DFT results

At the PBEsol level, MgIrPtSi2 in No. 129 shows a unit cell volume (10 atoms) of 159.4 Å³.
According to LDA, CuAgB2Se4 in No. 82 has a unit cell volume (Z = 2) of 283.3 Å³.